PBEsol+DMFT run on CuAl2-type iron digermanide, under uniaxial strain of -0.8% in the [001] direction finished: largest long-lived d-shell local moment in the paramagnetic state = 0.929 μB, highest instantaneous on-site magnetic moment of the d electrons = 1.896 μB, mass enhancement factor = 2.651
r2SCAN meta-GGA run on monoclinic Ga4Al3 (space group C2/m, No. 12) finished: real part of the dielectric function at 633 nm = -55, imaginary part of the dielectric function at 633 nm = 26
r2SCAN meta-GGA run on orthorhombic MgIrPdGa (space group Pmmm, No. 47) finished: CIELAB lightness L* = 78, color coordinate a* = 1, colour coordinate b* = 4, metric chroma C*ab = 5
r2SCAN meta-GGA run on tetragonal Pt3Ge5 (space group P4/mmm, No. 123) finished: magnetization M = 0.00 μB/atom
r2SCAN meta-GGA run on tetragonal Pd4Au4Ag(100) surface (space group I4/mmm, No. 139), 4.2-Å-thick slab finished: vacuum work function = 5.16 eV
HSE06 hybrid DFT run on rhombohedral SnB2TiS6 (space group R-3, No. 148) finished: computed smallest valence-to-conduction band gap at the same k-point = 1.206 eV
GFN1-xTB (tight binding) run on rhombohedral ordered AlP0.5As0.25Sb0.25 (space group R3m, No. 160) finished: atomic volume = 22.2 Å³ per atom
r2SCAN meta-GGA run on tetragonal AgZnF3 (space group P4/mbm, No. 127) (remark: has imaginary modes; without LO-TO splitting) finished: highest Γ-point phonon frequency = 472 cm⁻¹